Simulation summary

* Ti-Os-Zn compound Ti6Os5Zn (space group P4/mmm, No. 123): DFT (PBEsol) magnetic moment per formula unit 0.00 μB
* Co2YB2C (space group I4/mmm, No. 139): DFT (PBEsol) total magnetic moment per formula unit 0.00 μB
* MnNi5Ga4 (space group P4/mmm): r2SCAN meta-GGA (remark: another spin order may be lower) magnetic moment 4.87 μB/formula unit
* half-Heusler TaCoSn (space group F-43m): r2SCAN meta-GGA magnetic moment 0.00 μB per formula unit
* cesium vanadium oxide Cs4V2O7 (space group C2/m, No. 12): r2SCAN+U magnetic moment 0.00 μB/formula unit
* Fe-Co compound Fe4Co3 (space group R-3m, No. 166): BEEF-vdW magnetic moment 15.89 μB per formula unit
* pyrochlore Y2Hf2O7 (space group Fd-3m): HSE06 hybrid DFT total magnetic moment per formula unit 0.00 μB
* Ag2CuPO4 (space group P1): HSE06 hybrid DFT magnetic moment 0.00 μB per formula unit
* Mn2La2SiO7 (space group P-421m, No. 113): HSE06 hybrid DFT net magnetic moment 0.00 μB/formula unit
* lead chromium fluoride PbCrF5 (space group P21/c, No. 14): PBE+U net moment per formula unit 0.00 μB
* lead cadmium tin telluride Pb7CdSn24Te32 (space group R3m, No. 160): HSEsol total magnetic moment 0.00 μB/formula unit
* MnCaSbH (space group P4/nmm, No. 129): DFT-LDA (remark: not the ground state) magnetic moment 1.95 μB/formula unit
* scandium tin telluride Sc4SnTe3 (space group I4/mmm, No. 139): r2SCAN+rVV10 total spin moment per formula unit 0.00 μB
* thallium gadolinium oxide TlGd3O6 (space group C2/m, No. 12): r2SCAN meta-GGA total spin moment 0.00 μB/formula unit
* hafnium iron silicide Hf6Fe16Si7 (space group Fm-3m, No. 225): DFT (PBE) (remark: other calculations of this phase find no net moment) magnetic moment 5.34 μB/formula unit
* WKSbO6 (space group Ima2, No. 46): r2SCAN meta-GGA total magnetic moment 0.00 μB/formula unit
* Li-Gd-Sn compound LiGdSn (space group P63mc, No. 186): r2SCAN meta-GGA (remark: the magnetic order is undecided) magnetic moment per formula unit 0.00 μB
* hafnium cobalt ruthenium boride Hf2CoRu5B2 (space group P4/mbm, No. 127): r2SCAN meta-GGA total magnetic moment 3.13 μB/formula unit
* yttrium hafnium nitride Y2HfN2 (space group P63/mmc, No. 194): r2SCAN meta-GGA net moment 0.00 μB/formula unit
* Mn6Se4TeS (space group Cm, No. 8): DFT-LDA (remark: another spin order may be lower) magnetic moment 29.9 μB per formula unit
* AgAl2O7B2 (space group C2, No. 5): r2SCAN meta-GGA magnetic moment per formula unit 1.00 μB
* RhTeCl (space group Pmmn, No. 59): r2SCAN+rVV10 total spin moment per formula unit 0.00 μB
* vanadium molybdenum oxide VMoO5 (space group P4/n, No. 85): B3LYP (remark: in its own antiferromagnetic order) net magnetisation 0.00 μB per formula unit
* Ac2AsSe (space group Fd-3m, No. 227): r2SCAN meta-GGA magnetic moment 0.00 μB/formula unit